First-principles data

Formula & Symmetry & System & Functional & Result \\
\hline
B6 O16 Si2 Sr3 & P$\bar{1}$ & at 300 K & r²SCAN & median speed (heat carriers along the best direction) 2.8 km/s; median lifetime (heat carriers along the best direction) 9.0 ps \\
erbium chromium sulfide Er$_{3}$CrS$_{6}$ & Pnnm & at 300 K & r²SCAN & median speed (heat carriers along the best direction) 1.8 km/s; median lifetime (heat carriers along the best direction) 7.8 ps \\
SrPd4O8 & R-3m & at 300 K & r²SCAN & median speed (heat carriers along the worst direction) 1.8 km/s; median lifetime (heat carriers along the worst direction) 21 ps \\
copper oxide Cu$_{2}$O$_{3}$ & Fdd2 & at 300 K & r²SCAN & median speed (heat carriers along the best direction) 2.5 km/s; median lifetime (heat carriers along the best direction) 20 ps \\